Computed values

## orthorhombic Hg3Te2S (space group Imm2, orthorhombic), temperature: 300
scattering in proportion to the density of states in r2SCAN with spin-orbit coupling results
undoped Seebeck coefficient at room temperature (scattering rate proportional to the DOS): -168 uV/K